## Ca3Al2O6 [R-3]
an independent-particle absorption spectrum (r2SCAN+rVV10, shifted to HSE06's gap) results
calculated absorption onset relative to the band gap: 0.41 eV
Δn at 589 nm: 0.019
optical constant n at 589 nm: 1.73
lab value: Ca3Al2O6 (phase not stated): refractive index = 1.71 (at 589 nm, cubic)

## cubic Cs2HgCdF6 [#225], gap: HSE06, wavelength: 589, thickness: 500
an independent-particle absorption spectrum (r2SCAN, shifted to HSE06's gap) results
calculated absorption onset relative to the band gap: 1.73 eV
optical constant n at 589 nm: 1.63
Δn at 589 nm: 0.000